First-principles data

crystal & symmetry & method & remark & result \\
\hline
Pd$_2$AuSn & Fm$\bar{3}$m, cubic & r²SCAN & - & volume of the conventional unit cell 270.3 Å³; number of atoms in the cell 16; volume per atom 16.89 Å³ \\
LaPd$_2$Ga$_2$ & P4/nmm, tetragonal & PET-OMAD-S (machine-learned potential) & doubtful: it relaxed to a cell whose proportions differ from the given one's by over 8% & volume of the conventional unit cell 190.8 Å³; number of formula units Z 2 \\
W$_2$Mo$_2$N$_3$ & R3m, rhombohedral & GGA-PBEsol & - & volume of the conventional unit cell (hexagonal axes) 225.8 Å³; number of atoms in the cell 21 \\
Hf$_2$Ir$_3$Si$_4$ & Cmce, orthorhombic & r²SCAN & - & volume of the conventional unit cell 539.3 Å³; number of formula units Z 4 \\
Sr$_2$Zn$_3$Ga$_4$Sn & P$\bar{4}$m2, tetragonal & r²SCAN & - & volume of the conventional unit cell (Z = 1) 212.2 Å³; volume per atom 21.22 Å³ \\
CuSb2 & Pnnm & SevenNet-0 (machine-learned potential) & doubtful: it relaxed to a cell whose proportions differ from the given one's by over 8% & volume of the conventional unit cell (Z = 2) 138.5 Å³; volume per atom 23.09 Å³ \\
Y3AgAl3Ge2 & P-62m & OFR2 & - & volume of the conventional unit cell 179.3 Å³; number of atoms in the cell 9 \\
AlSiS$_3$ & C2/m, monoclinic & rVV10 & - & volume of the conventional unit cell (20 atoms) 420.4 Å³; volume per atom 21.02 Å³ \\
In2Se3S2 & Cm & SevenNet-l3i5+D3(BJ) (machine-learned potential) & - & volume of the conventional unit cell (Z = 2) 365.0 Å³; volume per atom 26.07 Å³ \\
triclinic NbS$_3$ & - & r2SCAN+D3(BJ) & - & volume of the conventional unit cell (Z = 4) 303.9 Å³; volume per atom 18.99 Å³ \\
Bi$_2$O$_2$S & Pnnm, orthorhombic & LDA & doubtful & volume of the conventional unit cell 172.5 Å³; number of atoms in the cell 10; volume per atom 17.25 Å³ \\
NiAuSn$_3$ & P2$_1$/c, monoclinic & SevenNet-0 (machine-learned potential) & - & volume of the conventional unit cell 427.6 Å³; number of formula units Z 4 \\
TiPdAu & I4mm, tetragonal & LDA & - & volume of the conventional unit cell 91.31 Å³; number of atoms in the cell 6; volume per atom 15.22 Å³ \\
Pt$_3$Cu & Cmmm, orthorhombic & MACE-MPA-0 (machine-learned potential) & - & volume of the conventional unit cell 118.2 Å³; number of atoms in the cell 8; volume per atom 14.78 Å³ \\
Ni$_3$AlSn & P$\bar{3}$m1, trigonal & r²SCAN & - & volume of the conventional unit cell 135.8 Å³; number of atoms in the cell 10; volume per atom 13.58 Å³ \\
CdSbAs & R3m, rhombohedral & r²SCAN & - & volume of the conventional unit cell (hexagonal axes, Z = 3) 226.6 Å³ \\